Calculated properties

With DFT (r2SCAN), we obtain for Mn2Si3O8 [P-1, triclinic] a heat of formation of -2.6 eV atom⁻¹.

Calculations on intermetallic MgCu4Ag [F-43m, cubic] with DFT (r2SCAN) yield a heat of formation of -0.1 eV atom⁻¹.

Calculations on intermetallic Ca2RhCu3Ga4 [P-4m2, tetragonal] with DFT (r2SCAN) yield a heat of formation of -0.4 eV atom⁻¹.

With DFT (r2SCAN), we obtain for calcium silver nickel nitride (Ca2AgNiN2) [Pmmm, orthorhombic] a heat of formation of -0.6 eV atom⁻¹.

Calculations on Si2TeS [P21/m] with DFT (r2SCAN) yield a heat of formation of 0.2 eV atom⁻¹.

Calculations on intermetallic Sr2MgSn6 [P-3m1, trigonal] with DFT (r2SCAN) yield a heat of formation of -0.4 eV atom⁻¹.

Calculations on Ga2Al2Te5Se [P1] with hybrid DFT (HSE06) yield a heat of formation of -0.5 eV atom⁻¹.

Calculations on La4BBr5 [C2/m, monoclinic] with r²SCAN+rVV10 yield a heat of formation of -1.7 eV atom⁻¹.